Calculated properties

r2SCAN+rVV10 run on Bi2CuScSe5 (Cmc21) finished: mean electron effective mass = 0.27 electron masses